Pmc21 AlGaN2(010) on Im-3m Mo(100) / r2SCAN+rVV10 (remark: an idealized interface; this method failed its lab check) / inverse interface capacitance with frozen ions: -2.0 m²/F / added equivalent oxide thickness with frozen ions: -0.7 Å